crystal	space group	system	theory	remark	result
Ni3Sr4C5	C2/m, monoclinic	NM calculation	DFT (r2SCAN)	-	calculated band gap 0.00 eV
Hg4TeSeS2	I-42m, tetragonal	-	r2SCAN+rVV10	-	size of the S NMR quadrupolar coupling CQ 4.23 MHz; maximum sulfur nuclear quadrupole resonance (NQR) frequency 2.11 MHz
NbBaKSe4	P21/m, monoclinic	-	r2SCAN+rVV10 shifted to the HSE06 gap	-	calculated onset energy in excess of the band gap Eg 0.30 eV; optical absorption edge at 10 μm⁻¹ (direct transitions only) 2.91 eV; direct optical absorption coefficient α at λ = 589 nm 0.00 per μm; limiting efficiency of a 0.5-micrometre-thick solar cell based on the direct absorption spectrum 7.3 %
Y2AsSb	P3m1, trigonal	pressure: 6 GPa	r2SCAN+rVV10	-	N(E) within ~0.2 eV of EF 0.147 states/eV per atom
Ti2Rb4NH2OF15	P1, triclinic	-	hybrid DFT (HSE06)	-	calculated minimum direct energy gap 5.48 eV
PbFeMn2	P4/mmm, tetragonal	-	DFT (LDA)	-	magnetic moment per atom 1.77 Bohr magnetons per atom
PdCuFe2Te8	C2/m, monoclinic	-	MACE-MPA-0 (machine-learned potential)	-	V/N 25.1 Å³ per atom
TiSi2(111) (Fddd) deposited on Bi2Al4O9(010) (Pbam)	-	-	r2SCAN+rVV10	this method failed a lab check: work of separation	interface separation energy 0.922 J/m^2
CoBTe3	P4/nmm, tetragonal	-	r2SCAN+rVV10	-	calculated density 6.61 g/cm3; energy above the lowest-energy combination of other phases 294 meV per atom; cohesive energy per atom 3.59 eV/atom; N(EF) 0.50 per eV per atom
MgZnSe2	Pnma	-	r2SCAN+rVV10	-	mean on-site interatomic force constant (IFC) for Mg 100 N/m; mean on-site interatomic force constant (IFC) for Zn 96 N/m; mean on-site interatomic force constant (IFC) for Se 119 N/m
Bi2AgSe3Cl	P21/m, monoclinic	vanadium incorporated on the bismuth sublattice, 2e site (0.53, 0.25, 0.34)	hybrid DFT (HSE06)	-	(0/+1) defect level above the top of the valence band 0.20 eV; (0/+1) defect level below the bottom of the conduction band 0.90 eV; (-1/0) defect level above the top of the valence band 0.59 eV; (-1/0) defect level below the bottom of the conduction band 0.51 eV
RbKHgP	P63mc	-	HISS	-	calculated band gap 0.00 eV
B2NP	P-4m2, tetragonal	+2% strain along the [001] axis, no transverse cell relaxation	HSE03	-	calculated band gap 1.24 eV
Ga3IrCa2	P63/mmc, hexagonal	-	DFT (r2SCAN)	-	Im ε_inter at ħω = 3 eV 12; Im ε_inter at ħω = 5 eV 6.9
YRu2P2	I4/mmm	+3.38% shear strain between [100] and [001]	DFT (r2SCAN)	-	frequency of the lowest Γ-point optical mode (negative values denote imaginary frequencies) 100.8 1/cm
quartz (silicon(IV) oxide)	P3221, trigonal	C_O–Ga_Si	PBE0	C_O–Ga_Si(-3) may not be converged; C_O–Ga_Si can rearrange into a lower defect	E_bind for (C_O–Ga_Si)⁻³ from C_O⁻² + Ga_Si⁻¹ (positive = bound) -1.43 eV
antiperovskite La3AlN	Pm-3m	-	DFT (r2SCAN)	-	bulk modulus K 69 GPa
PtFeTi2Sb2	I-42d, tetragonal	-	r2SCAN with spin–orbit coupling	The undoped crystal's own electrons and holes change the coefficient by 10 μV/K or more up to 10¹⁹ per cm³ at 900 K, and the second set's often at heavier doping and lower temperature too. Those values hang on the gap, and on giving electrons and holes the same relaxation time. HSE06 gives these bands a gap of 1.55 eV	undoped Seebeck coefficient at 600 K -210 uV/K; undoped Seebeck coefficient at 900 K -20 uV/K
NaK4F5	R-3m, rhombohedral	-	hybrid DFT (HSE06)	-	calculated band gap 8.19 eV
AgI(110) (F-43m)/InGaSb2(100) (P-4m2) [zincblende (110)] heterojunction	-	-	r2SCAN+rVV10 with HSE06 band edges	not checked against measurements	valence band offset of AgI with respect to InGaSb2 -1.25 eV; conduction band offset of AgI with respect to InGaSb2 0.91 eV
Ru16Si15Sb	Fm-3m, cubic	-	DFT (r2SCAN)	-	bulk modulus K 269 GPa
Mo2V2O11	C2, monoclinic	-	r2SCAN+rVV10	-	bulk modulus K 99 GPa
Al2YbAs2O7	R32, rhombohedral	-	DFT (r2SCAN)	-	V/N 14.4 Å³ per atom
Ni3Pt5	P4/mmm	(001) surface, ending in Pt over Ni, Pt, Pt, Ni, Pt and Ni	DFT (r2SCAN)	-	work function Φ 5.50 eV